DFT results

SrHg$_{2}$Sn$_{2}$ (C2/m, no. 12) by r2SCAN+SOC (remark: The undoped crystal's own electrons and holes change the coefficient by 10 μV/K or more up to 10²¹ per cm³ at 300 K, up to 10²¹ at 600 K and up to 10²¹ at 900 K, and the second set's often at heavier doping and lower temperature too. Those values, of which some even have their sign reversed, hang on the overlap, and on giving electrons and holes the same relaxation time. r2SCAN can close a real gap) -> Seebeck coeff. (intrinsic, 3rd most conductive direction, 300 K) -1 μV K⁻¹, Seebeck coeff. (intrinsic, 3rd most conductive direction, 600 K) -4 μV K⁻¹, Seebeck coeff. (intrinsic, 3rd most conductive direction, 900 K) -4 μV K⁻¹
ordered In$_{0.5}$Al$_{0.5}$Te (I4/mcm, no. 140) by r2SCAN+SOC (remark: The undoped crystal's own electrons and holes change the coefficient by 10 μV/K or more up to 10¹⁹ per cm³ at 300 K, up to 10¹⁹ at 600 K and up to 10²⁰ at 900 K, and the second set's often at heavier doping and lower temperature too. Those values hang on the gap, and on giving electrons and holes the same relaxation time. r2SCAN usually makes a gap too narrow. HSE06 gives these bands a gap of 0.18 eV) -> Seebeck coefficient along a at zero doping and T = 300 K 120 μV K⁻¹, Seebeck coefficient along a at zero doping and T = 600 K 98 μV K⁻¹, Seebeck coefficient along a at zero doping and T = 900 K 79 μV K⁻¹, undoped c-axis Seebeck coefficient at room temperature -164 μV K⁻¹, undoped c-axis Seebeck coefficient at 600 K -179 μV K⁻¹, undoped c-axis Seebeck coefficient at 900 K -184 μV K⁻¹
AuAsO3 (C2/m) by HSE06+SOC -> undoped Seebeck coefficient at room temperature -208 μV K⁻¹, undoped Seebeck coefficient at 600 K -124 μV K⁻¹, undoped Seebeck coefficient at 900 K -97 μV K⁻¹
MgBe$_{2}$As$_{2}$ (P$\bar{3}$m1, no. 164) by r2SCAN+SOC (remark: The undoped crystal's own electrons and holes change the coefficient by 10 μV/K or more up to 10¹⁸ per cm³ at 900 K, and the second set's often at heavier doping and lower temperature too. Those values hang on the gap, and on giving electrons and holes the same relaxation time. r2SCAN usually makes a gap too narrow. HSE06 gives these bands a gap of 0.84 eV) -> Seebeck coefficient along a at zero doping and T = 600 K -53 μV K⁻¹, Seebeck coefficient along a at zero doping and T = 900 K -51 μV K⁻¹, undoped c-axis Seebeck coefficient at 600 K -557 μV K⁻¹, undoped c-axis Seebeck coefficient at 900 K -412 μV K⁻¹
Sn$_{3}$SeS$_{3}$ (P2$_{1}$/m, no. 11) by HSE06+SOC -> Seebeck coeff. (intrinsic, 3rd most conductive direction, 300 K) -443 μV K⁻¹, Seebeck coeff. (intrinsic, 3rd most conductive direction, 600 K) -395 μV K⁻¹, Seebeck coeff. (intrinsic, 3rd most conductive direction, 900 K) -386 μV K⁻¹
TlC$_{3}$H$_{2}$Se (P$\bar{1}$, no. 2) by r2SCAN+SOC -> Seebeck coefficient S of the undoped material in its most conductive direction at 900 K -638 μV K⁻¹, zero-doping Seebeck coefficient at 900 K in the second most conductive principal direction 508 μV K⁻¹, Seebeck coeff. (intrinsic, 3rd most conductive direction, 900 K) -20 μV K⁻¹
BaSn$_{2}$ (P$\bar{3}$m1, no. 164) by r2SCAN+SOC (remark: The undoped crystal's own electrons and holes change the coefficient by 10 μV/K or more up to 10¹⁹ per cm³ at 300 K, up to 10²⁰ at 600 K and up to 10²⁰ at 900 K, and the second set's often at heavier doping and lower temperature too. Those values, of which some even have their sign reversed, hang on the overlap, and on giving electrons and holes the same relaxation time. r2SCAN can close a real gap. HSE06 gives these bands no gap) -> undoped Seebeck coefficient at room temperature 60 μV K⁻¹, undoped Seebeck coefficient at 600 K 18 μV K⁻¹, undoped Seebeck coefficient at 900 K -10 μV K⁻¹
chalcopyrite In$_{0.5}$Ga$_{0.5}$Sb by HSE06+SOC -> Seebeck coefficient along a at zero doping and T = 300 K -523 μV K⁻¹, Seebeck coefficient along a at zero doping and T = 600 K -257 μV K⁻¹, Seebeck coefficient along a at zero doping and T = 900 K -199 μV K⁻¹, undoped c-axis Seebeck coefficient at room temperature -519 μV K⁻¹, undoped c-axis Seebeck coefficient at 600 K -254 μV K⁻¹, undoped c-axis Seebeck coefficient at 900 K -184 μV K⁻¹